{"compound": "KAuNpTe3", "space_group": "Cmcm", "method": "r2SCAN+rVV10", "magnitude of the Np spin magnetic moment with spin-orbit coupling [Bohr magnetons]": 3.18}